First-principles data

Compound & Space group & Method & Total magnetic moment [μB per formula unit] \\
\hline
orthorhombic SnCu$_5$Y & Pnma, orthorhombic & DFT-r2SCAN & 0.00 \\